Calculated properties

| Formula | Space group | Method | Result |
|---|---|---|---|
| BiVO4 | Cmmm | PET-MAD-S 1.6 (machine-learned potential) | volume of the conventional unit cell (Z = 2) 153.3 Å³ |
| K3CrMn2P3 | Pmmn | r²SCAN | volume of the conventional unit cell 407.9 Å³; number of atoms in the cell 18 |
| AlBNP | Pmc21 | DFT-LDA | volume of the conventional unit cell 90.41 Å³; number of atoms in the cell 8 |
| NaLi2H3 | P-3m1 | MACE-MPA-0 (machine-learned potential) | volume of the conventional unit cell (6 atoms) 60.13 Å³ |